Calculated properties

orthorhombic FeNaCl₄ (P2₁2₁2₁, no. 19) by r²SCAN+rVV10 => magnetic moment 0.00 μB/formula unit
Sr2ThTiO6 (P21/c) by DFT (r2SCAN) => net moment per formula unit 0.00 μB
orthorhombic In₂Ir (Fddd, no. 70) by DFT (r2SCAN) => total magnetization 0.00 μB per formula unit
cubic V₄Cd₃K₆S₁₆ (I4̄3d, no. 220) by DFT (r2SCAN) => total spin moment 0.00 μB per formula unit
tetragonal Pb₃Pd₅Cs (P4/mmm, no. 123) by DFT (r2SCAN) => total spin moment per formula unit 0.00 μB
tetragonal AgCo₃ (I4/mmm, no. 139) by DFT (r2SCAN) (remark: another spin order may be lower) => total spin moment 5.77 μB per formula unit
Y3Mn2In3 (P-62m) by hybrid DFT (HSE06) (remark: another spin order may be lower) => total spin moment 8.87 μB/formula unit
cubic BiPd₂Tb (Fm3̄m, no. 225) by DFT (r2SCAN) (remark: 4f moments left out) => total spin moment 0.00 μB/formula unit
rhombohedral HfUO₄ (R3̄m, no. 166) by r²SCAN+U (remark: the magnetic order is undecided) => total spin moment 2.00 μB per formula unit
tetragonal Zn₃Co (I4/mmm, no. 139) by DFT (r2SCAN) => magnetic moment 1.0 μB per formula unit
cubic MoZnHgO₄ (F4̄3m, no. 216) by DFT (r2SCAN) => total magnetic moment per formula unit 0.00 μB
Li2ZnSnS4 (C2/m) by r²SCAN+rVV10 => net magnetic moment 0.00 μB per formula unit
orthorhombic GaCo₅Mn₆ (Cmmm, no. 65) by DFT (r2SCAN) => magnetic moment 27.15 μB/formula unit
orthorhombic In₄Cu₂Fe (Fmmm, no. 69) by DFT (r2SCAN) (remark: another spin order may be lower) => magnetic moment per formula unit 2.10 μB
Pu3NH5 (C2/c) by DFT (r2SCAN) => net magnetic moment 0.00 μB per formula unit
hexagonal Mn₆Mo₆P₇ (P6̄, no. 174) by DFT (r2SCAN) => total spin moment 1.05 μB/formula unit
monoclinic HfCrCN (P2₁/c, no. 14) by AM05 (remark: another spin order may be lower) => net moment 2.42 μB/formula unit
double perovskite MnCoNd₂O₆ by r²SCAN+U (remark: 4f moments left out) => total magnetic moment 6.0 μB/formula unit
orthorhombic MgYCsTe₂Se (Cmcm, no. 63) by r²SCAN+rVV10 => magnetic moment 0.00 μB/formula unit
monoclinic Cu₂Cr₂SbS₆ (C2/m, no. 12) by hybrid DFT (HSE06) (remark: another spin order may be lower) => total magnetic moment 5.00 μB per formula unit
rhombohedral InSc₄N₅ (R3̄m, no. 166) by DFT (r2SCAN) => magnetic moment per formula unit 0.00 μB
orthorhombic Hf₄N (Cmce, no. 64) by DFT (r2SCAN) => magnetic moment 0.00 μB/formula unit
cubic Al₂FeRu (Fm3̄m, no. 225) by DFT (PBEsol) => magnetic moment per formula unit 1.16 μB
orthorhombic V₂Hf₂Pb₄O₁₃ (Imm2, no. 44) by PBE+U => total magnetic moment 0.00 μB per formula unit
monoclinic ZnNi₂O₅ (C2/m, no. 12) by DFT (r2SCAN) (remark: the magnetic order is undecided) => net magnetic moment 2.0 μB per formula unit
L12 PtPd₃ by DFT (r2SCAN) => net moment per formula unit 1.49 μB
rhombohedral CoRh (R3̄m, no. 166) by DFT (r2SCAN) (remark: another spin order may be lower) => total magnetization per formula unit 2.79 μ_B
Heusler MnRu₂Si by optB86b-vdW (remark: in its own antiferromagnetic order) => net moment 0.00 μB/formula unit
tetragonal TiCu₂Li₂S₄ (I4̄2m, no. 121) by hybrid DFT (HSE06) => total spin moment 0.00 μB per formula unit
rhombohedral Fe₃NiBa₄O₁₂ (R3̄m, no. 166) by r²SCAN+U => total spin moment 12.0 μB per formula unit
monoclinic AcYF₆ (P2₁/m, no. 11) by r²SCAN+rVV10 => magnetic moment per formula unit 0.00 μB
hexagonal Co₃Y₂Ge (P6₃/mmc, no. 194) by DFT (r2SCAN) => total spin moment 3.53 μB/formula unit